Computed values

| Formula | Space group | Case | Theory | Remark | Result |
|---|---|---|---|---|---|
| Sb₃GaS₄Te₂ | Cm | on the lattice of In3GaS4Te2 | DFT (LDA) | - | electronic density of states near the Fermi level (within about 0.2 eV) 0.156 states/eV per atom |
| Ba2InSnP | P21/m | - | DFT-r2SCAN | - | volume per atom 34.2 A^3/atom |
| defect chalcopyrite Ga₂ZnTe₄ | - | temperature: 300 | DFT-r2SCAN | - | phonon thermal conductivity κ_ph in the direction where it is highest, from the Boltzmann equation with r2SCAN at 300 K 6.22 W/(m·K); mean κ_lat at 300 K with no phonon–isotope scattering (r2SCAN phonon BTE) 5.77 W/(m·K); four-phonon contribution to the total scattering rate of heat-carrying phonons at 300 K (BTE, r2SCAN) 8.0 %; mean free path above which phonons carry half of the heat at 300 K (Boltzmann transport, r²SCAN) 93.8 nm; lattice thermal conductivity κ_a at 300 K from r2SCAN BTE calculations 5.34 W/(m·K); b-axis κ_l at T = 300 K obtained by solving the BTE with the r²SCAN functional 5.34 W/(m·K) |
| AuCe₄N₄Br₃ | Amm2 | - | DFT-HSE06 | - | theoretical smallest direct band-gap energy E_g,dir 2.10 eV; theoretical band gap with SOC 2.02 eV; theoretical minimum direct band gap with spin-orbit coupling 2.05 eV |
| TiCu/CdZnTe₂(110) interface | - | - | r2SCAN with HSE06 band edges | this method failed its lab check | φ_Bn 0.50 eV; φ_Bp 0.97 eV |
| Cd₂HgS₃ | Cmc2₁ | point defect In_Cd | r2SCAN+rVV10 with HSE06 band edges | - | (+/0) donor level above the valence band 1.60 eV; (+/0) donor level below the conduction band 0.01 eV |
| Ta₂P₃Se₈ | Pbam | - | r2SCAN+rVV10 | - | g(E_F) 0.29 per eV per atom |
| BSe | - | sheet, two layers, parallel, Se over Se | r2SCAN+rVV10 | - | theoretical E_g 2.76 eV |